{"compound": "NaF(001) (rock salt structure) covered by CuAu(101)", "method": "r²SCAN+rVV10 with HSE06 band edges", "Ec − EF at the interface [eV]": 4.38}
{"compound": "Cmcm TiSi2(001) on I-42d CuAlSe2(101)", "method": "r²SCAN+rVV10 with HSE06 band edges", "remark": "this method failed a lab check: a barrier's change between two metals on one substrate", "Ec − EF at the interface [eV]": 1.12, "EF − Ev at the interface [eV]": 1.19}
{"compound": "NbH2/6H-SiC(000-1) contact", "method": "r²SCAN with HSE06 band edges", "remark": "this method failed its lab check", "Ec − EF at the interface [eV]": 1.20, "EF − Ev at the interface [eV]": 1.71}
{"compound": "Al2O3(11−20) (corundum structure) covered by In(101)", "method": "r²SCAN+rVV10 with HSE06 band edges", "Ec − EF at the interface [eV]": 2.93}